Simulation summary

compound	symmetry	functional	result
MoWS2Se2	No. 164	PBE+D3(BJ)	unit cell volume 222.7 Å³; number of formula units Z 2
W2Ni	No. 225	DFT (PBE)	unit cell volume 190.8 Å³; number of formula units Z 4
InAl3P2Sb2	R3m	PET-OMAD-S (machine-learned potential)	unit cell volume (hexagonal axes) 619.0 Å³; number of formula units Z 3; volume per atom 25.79 Å³
ordered LuSe0.8S0.2	No. 139	HSE06 hybrid DFT	unit cell volume (20 atoms) 435.8 Å³; volume per atom 21.79 Å³
Mg6LaGe2	No. 123	r2SCAN meta-GGA	unit cell volume 201.9 Å³; number of atoms in the cell 9
Sc2ZnN2F2	No. 216	SevenNet-0 (machine-learned potential)	unit cell volume (56 atoms) 774.4 Å³
W2MoO9	Cmmm	DFT (PBE)	unit cell volume 368.2 Å³; number of formula units Z 2
Cr2PbO4	No. 227	DFT (PBE)	unit cell volume (56 atoms) 721.3 Å³; volume per atom 12.88 Å³
AlGa2V	No. 119	r2SCAN meta-GGA	unit cell volume 114.6 Å³; number of atoms in the cell 8
InGaN2	R3m	GFN1-xTB (tight binding)	unit cell volume (hexagonal axes) 179.2 Å³; number of atoms in the cell 12
Mn3CAs	No. 63	r2SCAN meta-GGA	unit cell volume 246.8 Å³; number of formula units Z 4; volume per atom 12.34 Å³
Al8Mo	No. 139	r2SCAN meta-GGA	unit cell volume 281.1 Å³; number of formula units Z 2
Sb2O2ClF	No. 7	r²SCAN+rVV10	unit cell volume (Z = 2) 222.5 Å³
IrV	No. 221	SCAN	unit cell volume (2 atoms) 27.75 Å³
Ni5B4	No. 11	revTPSS	unit cell volume (Z = 4) 290.5 Å³
zinc-blende CdS	F-43m	DFT (PBEsol)	unit cell volume 197.1 Å³; number of atoms in the cell 8
Pd4Y	No. 87	r2SCAN meta-GGA	unit cell volume (Z = 2) 169.1 Å³
Ga2InPd8	No. 12	r2SCAN meta-GGA	unit cell volume 335.3 Å³; number of formula units Z 2; volume per atom 15.24 Å³
BaAg2GeSSe3	P1	r2SCAN meta-GGA	unit cell volume (Z = 1) 210.4 Å³
B20 RuGe	-	PET-OMat-S (machine-learned potential)	unit cell volume (8 atoms) 117.0 Å³; volume per atom 14.62 Å³
In6PN5	No. 157	DFT (PBEsol)	unit cell volume 201.9 Å³; number of formula units Z 1
tantalum hemicarbide	No. 186	r2SCAN meta-GGA	unit cell volume (12 atoms) 166.1 Å³
Co6Fe	No. 12	revTPSS	unit cell volume (Z = 2) 150.4 Å³
C17H19IrOS	No. 2	r²SCAN+rVV10	unit cell volume (78 atoms) 725.4 Å³